Formula, Space group, Case, Method, Remark, Maximum power factor per unit relaxation time (PF/τ) at 300 K [×10¹⁰ W/(m K² s)], Maximum power factor per unit relaxation time (PF/τ) at 600 K [×10¹⁰ W/(m K² s)], Maximum power factor per unit relaxation time (PF/τ) at 900 K [×10¹⁰ W/(m K² s)]
BaCaGeO₄, "P2₁/m, monoclinic", positive charge carriers (holes), HSE06 with spin–orbit coupling, -, 14, 18, 19
Zn₂Sn₂As₃N, "C2, monoclinic", free carriers (electrons), r2SCAN with spin–orbit coupling, "The undoped crystal's own electrons and holes change the coefficient by 10 μV/K or more up to 10¹⁸ per cm³ at 300 K, up to 10¹⁹ at 600 K and up to 10¹⁹ at 900 K, and the second set's often at heavier doping and lower temperature too. Those values hang on the gap, and on giving electrons and holes the same relaxation time. r2SCAN usually makes a gap too narrow. HSE06 gives these bands a gap of 0.27 eV", 2.2, 7.9, 16